First-principles data

Y₄Ni₆Al₂₃ in C2/m by DFT-r2SCAN => states at the Fermi level 0.25 per eV per atom
SrCoPdAl₅ in Imm2 by DFT-r2SCAN => states at the Fermi level 0.47 per eV per atom
PdAgAu in C2 by DFT-r2SCAN => states at the Fermi level 0.30 per eV per atom
MnP-type RhSb by DFT-r2SCAN => states at the Fermi level 0.37 per eV per atom
Ba2PdAl in R3m by r2SCAN+rVV10 => states at the Fermi level 0.75 per eV per atom
Ca₃Ag₄Si₄ in Immm by DFT-r2SCAN => states at the Fermi level 0.42 per eV per atom
MoRhIr6 in P-6m2 by DFT-r2SCAN => states at the Fermi level 0.98 per eV per atom
Nb₂Mo₄Si₅ in Ibam by DFT-r2SCAN => states at the Fermi level 0.59 per eV per atom
Zr₆Sn₂P in P6̄2m by DFT-r2SCAN => states at the Fermi level 0.32 per eV per atom
La₃Rh₂Sn₇ in Cmmm by DFT-r2SCAN => states at the Fermi level 0.52 per eV per atom
V2CrPt8 in C2/m by DFT-r2SCAN => states at the Fermi level 0.83 per eV per atom
Sc₅Co₂Ag in I4/mcm by DFT-r2SCAN => states at the Fermi level 0.84 per eV per atom
CaNi₂Cu in R3̄m by DFT-r2SCAN => states at the Fermi level 0.62 per eV per atom
CaAg₂Ga₄ in C2/m by DFT-r2SCAN => states at the Fermi level 0.35 per eV per atom
HfTiRh in P4/mmm by DFT-r2SCAN => states at the Fermi level 0.59 per eV per atom
Sc6Ni2Ge in Immm by DFT-r2SCAN => states at the Fermi level 0.62 per eV per atom
RhAs (rhodium monoarsenide) in Pnma by DFT-r2SCAN => states at the Fermi level 0.43 per eV per atom
Sc6Sb3As2Se in C2/m by DFT-r2SCAN => states at the Fermi level 0.23 per eV per atom
Ga₁₇Al₁₂ in I4̄3m by DFT-r2SCAN => states at the Fermi level 0.36 per eV per atom
VFe₂Pt in P4/mmm by DFT-r2SCAN => states at the Fermi level 0.61 per eV per atom
Y6C3Se2 in C2/m by DFT-r2SCAN => states at the Fermi level 0.34 per eV per atom
Fe7Ni3 in C2/m by DFT-r2SCAN => states at the Fermi level 0.68 per eV per atom
ordered Mg₀.₅Zn₀.₅Pd₂ in C2/m by DFT-r2SCAN => states at the Fermi level 0.30 per eV per atom
Mg₂Ir₃Sn₂ in R3̄m by DFT-r2SCAN => states at the Fermi level 0.49 per eV per atom
Ag₅ScSe₄ in C2/m by DFT-r2SCAN => states at the Fermi level 0.043 per eV per atom
TiAl (titanium monoaluminide) in Pnma by DFT-r2SCAN => states at the Fermi level 0.47 per eV per atom
BaPt₂In in P6₃/mmc by DFT-r2SCAN => states at the Fermi level 0.37 per eV per atom
ZrCo₃Si₂ in P6/mmm by DFT-r2SCAN => states at the Fermi level 0.45 per eV per atom
Na₃HgF₆ in R3 by DFT-r2SCAN => states at the Fermi level 0.87 per eV per atom
NiPd₃Sb₈ in R3̄ by DFT-r2SCAN => states at the Fermi level 0.30 per eV per atom
Ba₂BiSb in Amm2 by r2SCAN+rVV10 => states at the Fermi level 0.25 per eV per atom
La₂Ru₃Si in R3̄m by DFT-r2SCAN => states at the Fermi level 0.67 per eV per atom